First-principles data

According to DFT-r2SCAN, La4Zn3O9 [Pnma, orthorhombic] has a calculated bandgap energy of 2.3 eV.

According to DFT-HSE06, In3Ga2P3As2 [Imm2] has a calculated bandgap energy of 1.1 eV.